Computed values

With r²SCAN, we obtain for K2Zn3O4 (C2/c) an electron mass (along b) of 0.35 m_e and an electron mass (across that direction) of 0.33 m_e. With r²SCAN, we obtain for BaCaZn2Si2 (P-3m1) a nearest neighbours (Zn–Si) of 2.47 Å, a nearest neighbours (Ca–Zn) of 3.16 Å and a nearest neighbours (Ba–Si) of 3.48 Å. Calculations on Ti2CrSn4 (Cccm) with r²SCAN yield a volume of 20.7 Å³/atom. Calculations on an In-site vacancy (V_In) in CuPt-ordered InAs0.5P0.5 (Wyckoff position 3a (0, 0, 0)) with r2SCAN+rVV10 with HSE06 band edges (remark: further charges may be stable) yield a transition level above valence band (+1/-3) of 0.74 eV and a transition level below conduction band (+1/-3) of 0.08 eV. Calculations on interstitial Co (Co_i) in N57.14Si42.86 glass with HSE06 (remark: this method missed its lab check in oxides; a learned potential made the glass) yield a standard deviation over sites of the vertical level above valence band (charge +2 to +1) of 0.44 eV and a standard deviation over sites of the vertical level above valence band (charge +1 to +2) of 0.24 eV. With r²SCAN, we obtain for Ca2Ta2O7 (P21) an energy above hull of 0.0 meV/atom, a cohesive energy of 6.96 eV/atom, a density of 6.55 g/cm³ and a formation energy with spin-orbit coupling of -3.325 eV/atom. Calculations on CaMg2Bi2 (P-3m1) with r2SCAN + SOC (remark: The undoped crystal's own electrons and holes change the coefficient by 10 μV/K or more up to 10¹⁸ per cm³ at 600 K and up to 10¹⁹ at 900 K, and the second set's often at heavier doping and lower temperature too. Those values hang on the gap, and on giving electrons and holes the same relaxation time. r2SCAN usually makes a gap too narrow. HSE06 gives these bands a gap of 0.51 eV) yield a undoped Seebeck coefficient with scattering by density of states (300 K) of 734 μV/K, a undoped Seebeck coefficient with scattering by density of states (600 K) of 345 μV/K and a undoped Seebeck coefficient with scattering by density of states (900 K) of 226 μV/K. Calculations on a trigonal TiTe2(0001)/cubic Xe(111) Schottky contact with r2SCAN+rVV10 with HSE06 band edges (remark: this method failed a lab check: a barrier's change between two metals on one substrate) yield an electron barrier of 3.88 eV and a hole barrier of 3.09 eV. Calculations on Am3AsSe2 (Immm) with r2SCAN+rVV10 yield a volume of 26.6 Å³/atom. Calculations on Ba2MgSnSe5 (Cmc21) with r2SCAN+rVV10 yield a distance to the next valence band of 0.00 eV. With r²SCAN, we obtain for orthorhombic HoNiO3 a density of 8.71 g/cm³, an energy above competing phases of -60 meV/atom and a states at Fermi level of 0.12 per eV per atom. Calculations on Hf2ZrSnN (Cmcm) with r²SCAN yield a bulk modulus of 154 GPa.